Calculated properties

crystal, symmetry, functional, unit cell volume [Å³], number of atoms in the cell, volume per atom [Å³]
Ga4Se2TeS3, P1, GGA-PBEsol, 239.5, 10, 23.95